Computed values

HSE06 predicts that PtNaI4 (C2/m) has a sizes of the largest moments within atomic spheres (Pt) of 0.43 μB and a sizes of the largest moments within atomic spheres (I) of 0.16 μB.

r2SCAN predicts that Sn4AlNi3La2 (P-4m2) has a colour CIELAB (L*) of 74, a colour CIELAB (a*) of 1, a colour CIELAB (b*) of 1 and a colour CIELAB (C*) of 1.